DFT results

Within HSE06+D3, Tl₂MoOF₅ in I4mm is found to have a unit cell volume (18 atoms) of 362.7 Å³ and a volume per atom of 20.15 Å³.